First-principles data

Formula & Symmetry & Method & Result \\
\hline
Ta4Mo2ZnGa3 & Amm2 & SG4 & cell volume (Z = 2) 313.6 Å³ \\
VGe$_2$ & P6$_2$22 & PBEsol & volume of the unit cell 127.9 Å³; number of formula units Z 3 \\
TiMnRb$_2$Cl$_6$ & C2/m & HSE06 & cell volume V 560.6 Å³; number of formula units Z 2 \\
alpha-Ga$_4$GeO$_8$ & - & SevenNet-l3i5+D3(BJ) (machine-learned potential) & volume of the conventional unit cell 289.0 Å³; number of atoms in the cell 26 \\